{"formula": "Ba2InAlO5 (barium indium aluminum oxide)", "sg": "Imma, no. 74", "xc": "r2SCAN meta-GGA", "electrons per atom (filled shells, Ba 5p)": 5.9, "band centre from the valence band top (filled shells, Ba 5p) [eV]": -11.08, "electrons per atom (filled shells, In 5s)": 0.6, "band centre from the valence band top (filled shells, In 5s) [eV]": -5.35, "electrons per atom (filled shells, In 5p)": 0.8, "band centre from the valence band top (filled shells, In 5p) [eV]": -3.34}
{"formula": "Ni3Pt4Al2", "sg": "C2/m", "xc": "r2SCAN meta-GGA", "electrons per atom (filled shells, Ni 3d)": 8.8, "band centre from the Fermi level (filled shells, Ni 3d) [eV]": -1.86, "electrons per atom (filled shells, Pt 5d)": 9.0, "band centre from the Fermi level (filled shells, Pt 5d) [eV]": -3.95, "electrons per atom (filled shells, Al 3p)": 2.3, "band centre from the Fermi level (filled shells, Al 3p) [eV]": -4.71}
{"formula": "C6H10Cl2N4", "sg": "P21/c", "xc": "r2SCAN+rVV10", "electrons per atom (filled shells, Cl 3p)": 5.7, "band centre from the valence band top (filled shells, Cl 3p) [eV]": -1.43}
{"formula": "Mn2SnO4", "sg": "Pbam", "xc": "r2SCAN+U", "electrons per atom (filled shells, O 2p)": 5.2, "band centre from the valence band top (filled shells, O 2p) [eV]": -4.04}
{"formula": "Ti20Al3Si9 (titanium aluminum silicide)", "sg": "Pm, no. 6", "xc": "r2SCAN meta-GGA", "electrons per atom (filled shells, Ti 3d)": 2.9, "band centre from the Fermi level (filled shells, Ti 3d) [eV]": -1.52, "electrons per atom (filled shells, Al 3p)": 2.6, "band centre from the Fermi level (filled shells, Al 3p) [eV]": -2.18, "electrons per atom (filled shells, Si 3p)": 3.2, "band centre from the Fermi level (filled shells, Si 3p) [eV]": -2.98}
{"formula": "C12H24N3O12Sm", "sg": "R3, no. 146", "xc": "r2SCAN+rVV10", "electrons per atom (filled shells, N 2p)": 3.7, "band centre from the valence band top (filled shells, N 2p) [eV]": -4.73, "electrons per atom (filled shells, H 1s)": 0.6, "band centre from the valence band top (filled shells, H 1s) [eV]": -5.12, "electrons per atom (filled shells, Sm 5d)": 1.1, "band centre from the valence band top (filled shells, Sm 5d) [eV]": -3.36}
{"formula": "C6H8N2S4", "sg": "P21/c, no. 14", "xc": "r2SCAN+rVV10", "electrons per atom (filled shells, S 3p)": 3.9, "band centre from the valence band top (filled shells, S 3p) [eV]": -3.29}
{"formula": "Pt3B (platinum boride)", "sg": "Imm2, no. 44", "xc": "r2SCAN meta-GGA", "electrons per atom (filled shells, Pt 5d)": 8.9, "band centre from the Fermi level (filled shells, Pt 5d) [eV]": -3.64, "electrons per atom (filled shells, B 2p)": 2.4, "band centre from the Fermi level (filled shells, B 2p) [eV]": -5.93}
{"formula": "C4H4IN3", "sg": "Cmce, no. 64", "xc": "r2SCAN+rVV10", "electrons per atom (filled shells, I 5p)": 4.9, "band centre from the valence band top (filled shells, I 5p) [eV]": -1.94}
{"formula": "Na4GeSe4·14H2O", "sg": "C2", "xc": "r2SCAN+rVV10", "electrons per atom (filled shells, Ge 4s)": 1.2, "band centre from the valence band top (filled shells, Ge 4s) [eV]": -8.92, "electrons per atom (filled shells, Ge 4p)": 2.3, "band centre from the valence band top (filled shells, Ge 4p) [eV]": -4.68, "electrons per atom (filled shells, O 2p)": 5.0, "band centre from the valence band top (filled shells, O 2p) [eV]": -5.01}
{"formula": "RbCrOsO6 (rubidium chromium osmium oxide)", "sg": "P312, no. 149", "xc": "r2SCAN meta-GGA", "electrons per atom (filled shells, Rb 4p)": 6.0, "band centre from the valence band top (filled shells, Rb 4p) [eV]": -9.47, "electrons per atom (filled shells, Cr 3d)": 4.0, "band centre from the valence band top (filled shells, Cr 3d) [eV]": -2.72, "electrons per atom (filled shells, Os 5d)": 4.8, "band centre from the valence band top (filled shells, Os 5d) [eV]": -6.46}
{"formula": "Mo2GeC", "sg": "P63/mmc, no. 194", "xc": "r2SCAN meta-GGA", "electrons per atom (filled shells, C 2p)": 3.1, "band centre from the Fermi level (filled shells, C 2p) [eV]": -5.73}
{"formula": "C6H14N2", "sg": "P21/c, no. 14", "xc": "r2SCAN+rVV10", "electrons per atom (filled shells, C 2p)": 3.0, "band centre from the valence band top (filled shells, C 2p) [eV]": -5.53, "electrons per atom (filled shells, H 1s)": 0.7, "band centre from the valence band top (filled shells, H 1s) [eV]": -5.48, "electrons per atom (filled shells, N 2p)": 3.4, "band centre from the valence band top (filled shells, N 2p) [eV]": -3.95}
{"formula": "Al2CrS4 (aluminum chromium sulfide)", "sg": "I-4, no. 82", "xc": "r2SCAN meta-GGA", "electrons per atom (filled shells, Al 3p)": 1.6, "electrons per atom (filled shells, Cr 3d)": 4.7, "band centre from the valence band top (filled shells, Cr 3d) [eV]": -1.27, "electrons per atom (filled shells, S 3p)": 4.8, "band centre from the valence band top (filled shells, S 3p) [eV]": -3.10}
{"formula": "Sc12Ni6Ge", "sg": "Im-3", "xc": "r2SCAN meta-GGA", "electrons per atom (filled shells, Ge 4p)": 3.6, "band centre from the Fermi level (filled shells, Ge 4p) [eV]": -2.43}
{"formula": "C14H12Cl2OS", "sg": "P1, no. 1", "xc": "r2SCAN+rVV10", "electrons per atom (filled shells, S 3p)": 2.7, "band centre from the valence band top (filled shells, S 3p) [eV]": -4.70, "electrons per atom (filled shells, Cl 3p)": 5.1, "band centre from the valence band top (filled shells, Cl 3p) [eV]": -2.97}
{"formula": "BaCaCuF6", "sg": "Imma", "xc": "r2SCAN+U", "electrons per atom (filled shells, Ba 5p)": 6.0, "band centre from the valence band top (filled shells, Ba 5p) [eV]": -10.41, "electrons per atom (filled shells, Cu 3d)": 9.1, "band centre from the valence band top (filled shells, Cu 3d) [eV]": -2.87, "electrons per atom (filled shells, F 2p)": 5.8, "band centre from the valence band top (filled shells, F 2p) [eV]": -3.01}
{"formula": "Sc6PdSb2 (scandium palladium antimonide)", "sg": "P-62m, no. 189", "xc": "r2SCAN meta-GGA", "electrons per atom (filled shells, Sc 3d)": 1.9, "band centre from the Fermi level (filled shells, Sc 3d) [eV]": -1.68, "electrons per atom (filled shells, Pd 4d)": 9.2, "band centre from the Fermi level (filled shells, Pd 4d) [eV]": -3.85, "electrons per atom (filled shells, Sb 5s)": 1.6, "band centre from the Fermi level (filled shells, Sb 5s) [eV]": -10.18}
{"formula": "Au-Zn-Sn compound AuZn2Sn4", "sg": "R-3m, no. 166", "xc": "r2SCAN meta-GGA", "electrons per atom (filled shells, Au 5d)": 9.6, "band centre from the Fermi level (filled shells, Au 5d) [eV]": -5.45, "electrons per atom (filled shells, Zn 3d)": 10, "band centre from the Fermi level (filled shells, Zn 3d) [eV]": -7.87, "electrons per atom (filled shells, Sn 5s)": 1.7, "band centre from the Fermi level (filled shells, Sn 5s) [eV]": -7.02}
{"formula": "Cr4AlSiC2", "sg": "P-6m2, no. 187", "xc": "r2SCAN meta-GGA", "electrons per atom (filled shells, C 2p)": 3.2, "band centre from the Fermi level (filled shells, C 2p) [eV]": -5.01}
{"formula": "Zr4Rh2N", "sg": "Fd-3m", "xc": "r2SCAN meta-GGA", "electrons per atom (filled shells, Zr 4d)": 2.8, "band centre from the Fermi level (filled shells, Zr 4d) [eV]": -2.48, "electrons per atom (filled shells, Rh 4d)": 8.3, "band centre from the Fermi level (filled shells, Rh 4d) [eV]": -2.93, "electrons per atom (filled shells, N 2p)": 4.1, "band centre from the Fermi level (filled shells, N 2p) [eV]": -4.69}
{"formula": "Hf-Zr-Pd-Ag compound Hf2Zr6Pd3Ag", "sg": "P4/mmm, no. 123", "xc": "r2SCAN meta-GGA", "electrons per atom (filled shells, Ag 4d)": 9.7, "band centre from the Fermi level (filled shells, Ag 4d) [eV]": -5.33}
{"formula": "Ni2Ge", "sg": "P4/nmm", "xc": "r2SCAN meta-GGA", "electrons per atom (filled shells, Ni 3d)": 8.9, "band centre from the Fermi level (filled shells, Ni 3d) [eV]": -2.28, "electrons per atom (filled shells, Ge 4s)": 1.5, "band centre from the Fermi level (filled shells, Ge 4s) [eV]": -9.91, "electrons per atom (filled shells, Ge 4p)": 3.1, "band centre from the Fermi level (filled shells, Ge 4p) [eV]": -4.60}
{"formula": "Rh2SbTe", "sg": "P-6m2", "xc": "r2SCAN meta-GGA", "electrons per atom (filled shells, Rh 4d)": 8.4, "band centre from the Fermi level (filled shells, Rh 4d) [eV]": -2.74, "electrons per atom (filled shells, Sb 5s)": 1.6, "band centre from the Fermi level (filled shells, Sb 5s) [eV]": -10.17, "electrons per atom (filled shells, Sb 5p)": 3.1, "band centre from the Fermi level (filled shells, Sb 5p) [eV]": -4.02}